Compound  Symmetry  Functional  Result
orthorhombic ruthenium ditelluride  -  PET-OMat-S (machine-learned potential)  unit cell volume (Z = 2) 140.5 Å³
Sn2GeC  P-4m2  r²SCAN  volume of the conventional unit cell (Z = 1) 87.48 Å³; volume per atom 21.87 Å³
SrCu5P3  Cmcm  r²SCAN  unit cell volume (36 atoms) 541.8 Å³
thallium indium disulfide-III  -  GGA-PBEsol  cell volume 186.6 Å³; number of formula units Z 2